Calculated properties

When Rb4Cd3SnBr12 [Im-3m] is calculated with r2SCAN+rVV10, the energy above the convex hull is 51 meV per atom, the atomization energy per atom is 2.81 eV/atom, the density is 4.31 g/cm^3 and the ΔEf with SOC is -1.376 eV/atom.

When ZrRuIrAl [F-43m] is calculated with r2SCAN, the energy above the convex hull is 0.0 meV per atom, the atomization energy per atom is 6.65 eV/atom, the density is 11.02 g/cm^3 and the ΔEf with SOC is -0.962 eV/atom.